tetragonal Au₈Cu (No. 139) / MACE-MPA-0 (machine-learned potential) / unit cell volume (Z = 2) 315.0 Å³ / volume per atom 17.50 Å³
trigonal Ho₂YbN₂ (No. 164) / r²SCAN+D4 / conventional cell volume (Z = 1) 89.10 Å³ / volume per atom 17.82 Å³
Ti2FeIr (P4/mmm) / GGA-PBEsol / conventional cell volume 54.32 Å³ / number of atoms in the cell 4
monoclinic YAl₃Hf₂N₄ (No. 8) / HSE06+D3(BJ) / unit cell volume (Z = 2) 248.0 Å³ / volume per atom 12.40 Å³
tetragonal Sc₂Se (No. 139) / optB86b-vdW / conventional cell volume (Z = 4) 230.2 Å³ / volume per atom 19.18 Å³
hexagonal La₃Mg₂Ag₃ (No. 193) / r²SCAN / unit cell volume (Z = 2) 425.0 Å³
NaCl-type potassium bromide / GGA-PBEsol / unit-cell volume 281.1 Å³ / number of formula units Z 4
orthorhombic LaHfBi₃ (No. 57) / r²SCAN+rVV10 / volume of the unit cell (Z = 4) 602.0 Å³
orthorhombic RbAg₃Br₆ (No. 65) / PET-MAD-S 1.6 (machine-learned potential) / volume of the unit cell (20 atoms) 619.1 Å³ / volume per atom 30.95 Å³
cubic Zr₃As₄ (No. 220) / GGA-PBEsol / unit cell volume 526.1 Å³ / number of formula units Z 4
monoclinic Pd₄Au₃ (No. 12) / r²SCAN / volume of the unit cell 224.1 Å³ / number of formula units Z 2
trigonal SrZnBiH (No. 156) / r²SCAN / cell volume 89.94 Å³ / number of atoms in the cell 4